Task: estimate the r²SCAN+rVV10 shifted to the HSE06 gap result for trigonal CsYGeBr6 (P312, No. 149).
Answer: ordinary refractive index at 589 nm 1.95 and refractive index at 589 nm for light polarized along c 1.90